1. TiVPt6 (P4/mmm): mBEEF conventional cell volume 115.5 Å³, number of atoms in the cell 8, volume per atom 14.43 Å³
2. PtIn₄ (Im3̄m): DFT (LDA) conventional cell volume (10 atoms) 241.4 Å³